CaSrSn$_{2}$O$_{6}$ (P4/mmm, tetragonal) was studied in GGA-PBEsol, where its unit cell volume equals 132.2 Å³ and its number of formula units Z equals 1. Within MACE-MPA-0 (machine-learned potential), CaAgNiP$_{2}$ (I$\bar{4}$m2, tetragonal) is found to have a unit cell volume (10 atoms) of 166.5 Å³. TiMoC2 (P63/mmc) was studied in r²SCAN, where its unit cell volume equals 80.72 Å³ and its number of formula units Z equals 2. wurtzite CdS was studied in GGA-PBEsol, where its unit cell volume (Z = 2) equals 99.27 Å³. Within LDA, SiC$_{3}$ (Pmm2, orthorhombic) is found to have a unit cell volume of 89.41 Å³, a number of atoms in the cell of 8 and a volume per atom of 11.18 Å³. Within PET-OMat-S (machine-learned potential), Cd$_{2}$Zn$_{2}$S$_{3}$Se (P3m1, trigonal) is found to have a unit cell volume of 191.6 Å³, a number of formula units Z of 1 and a volume per atom of 23.95 Å³. BaAuIn$_{5}$ (P4/mmm, tetragonal) was studied in r²SCAN, where its unit cell volume equals 192.5 Å³, its number of formula units Z equals 1 and its volume per atom equals 27.50 Å³. cubic AuRu₄Tb (F4̄3m) was studied in SevenNet-0 (machine-learned potential), where its unit cell volume equals 408.2 Å³ and its number of formula units Z equals 4. Within r²SCAN+rVV10, SrAgBi$_{2}$ (I4/mmm, tetragonal) is found to have a unit cell volume (Z = 4) of 462.9 Å³. Within HSE, Y$_{4}$Si$_{5}$Ge$_{3}$ (C2, monoclinic) is found to have a unit cell volume of 481.3 Å³ and a number of formula units Z of 2. KCuMnS2 (Imma) was studied in GGA-PBE, where its unit cell volume equals 810.4 Å³, its number of atoms in the cell equals 40 and its volume per atom equals 20.26 Å³. MgBePb$_{2}$As$_{4}$ (I$\bar{4}$, tetragonal) was studied in r²SCAN+rVV10+SOC, where its unit cell volume (16 atoms) equals 411.3 Å³.